DFT results

formula; symmetry; system; theory; remark; ΔHf [eV atom⁻¹]
Cu7Al; Fm-3m; -; SCAN; doubtful: it includes the strain energy of another functional's geometry; -0.13
KScI4; C2/c; -; r2SCAN+rVV10; -; -1.46
TaNbMo3; C2/m; -; r2SCAN; -; -0.10
In7GaSe4S4; P3m1; -; PET-MAD-S 1.6+D3(BJ) (machine-learned potential); -; -0.70
ScTi9N9; P-1; -; r2SCAN; -; -1.90
Au2TaSe; R-3m; -; RPA@r2SCAN; doubtful: it includes the strain energy of another functional's geometry; 0.33
TiTaMo; Cm; no spin; r2SCAN; -; -0.07
C15H13ClNO2PSe; P-1; -; r2SCAN+rVV10; -; -0.17
CdZnGeS4; I-4; -; r2SCAN; -; -0.68
Cs3USe4; P2/c; -; r2SCAN+rVV10; -; -1.49
Ca2Rh4GaSn3; P-4m2; -; r2SCAN; -; -0.67
Pa2AmO6; P-3m1; -; r2SCAN; -; -3.81